calcium cobalt phosphide Ca2Co6P5 (space group I4/mmm, #139) by DFT (r2SCAN) → mean Bader basin volume (Ca) 11.8 Å³, mean Bader basin volume (Co) 11.2 Å³, mean Bader basin volume (P) 16.3 Å³
Ba-Au-Zn-Bi compound Ba2Au3Zn4Bi (space group P-4m2, #115) by DFT (r2SCAN) → mean Bader basin volume (Ba) 26.5 Å³, mean Bader basin volume (Au) 28.8 Å³, mean Bader basin volume (Zn) 17.1 Å³, mean Bader basin volume (Bi) 30.6 Å³
Y2RuIrIn (space group Imm2) by DFT (r2SCAN) → mean Bader basin volume (Y) 15.7 Å³, mean Bader basin volume (Ru) 25.5 Å³, mean Bader basin volume (Ir) 28.1 Å³, mean Bader basin volume (In) 22.6 Å³
lutetium cobalt carbide LuCoC (space group P4_2/mmc, #131) by DFT (r2SCAN) → mean Bader basin volume (Lu) 13.6 Å³, mean Bader basin volume (Co) 16.0 Å³, mean Bader basin volume (C) 13.2 Å³
RbTl2MoBr8 (space group P2/m) by r2SCAN+U+rVV10 → mean Bader basin volume (Rb) 28.4 Å³, mean Bader basin volume (Tl) 26.2 Å³, mean Bader basin volume (Mo) 14.9 Å³, mean Bader basin volume (Br) 36.8 Å³
Mo2NCl8 (space group P2/c, #13) by r2SCAN+U+rVV10 → mean Bader basin volume (Mo) 11.3 Å³, mean Bader basin volume (N) 14.8 Å³, mean Bader basin volume (Cl) 29.3 Å³
LaIrAsO (space group P4/nmm, #129) by DFT (r2SCAN) → mean Bader basin volume (La) 19.2 Å³, mean Bader basin volume (Ir) 20.1 Å³, mean Bader basin volume (As) 20.1 Å³, mean Bader basin volume (O) 13.2 Å³
Ag-Au compound AgAu3 (space group I4/mmm, #139) by DFT (r2SCAN) → mean Bader basin volume (Ag) 15.2 Å³, mean Bader basin volume (Au) 18.2 Å³
KCaGeCl5 (space group C2/c) by r2SCAN+rVV10 → mean Bader basin volume (K) 21.3 Å³, mean Bader basin volume (Ca) 13.3 Å³, mean Bader basin volume (Ge) 18.8 Å³, mean Bader basin volume (Cl) 33.7 Å³
cubic Mn3B7O13Cl by r2SCAN+U → mean Bader basin volume (Mn) 11.6 Å³, mean Bader basin volume (B) 1.2 Å³, mean Bader basin volume (O) 12.1 Å³, mean Bader basin volume (Cl) 30.3 Å³
Pt (space group R-3m, #166) by DFT (r2SCAN) → mean Bader basin volume (Pt) 15.4 Å³
Sc2FeRuRh4B2 (space group P4/mbm, #127) by DFT (r2SCAN) → mean Bader basin volume (Sc) 9.7 Å³, mean Bader basin volume (Fe) 11.0 Å³, mean Bader basin volume (Ru) 15.3 Å³, mean Bader basin volume (Rh) 17.4 Å³, mean Bader basin volume (B) 7.6 Å³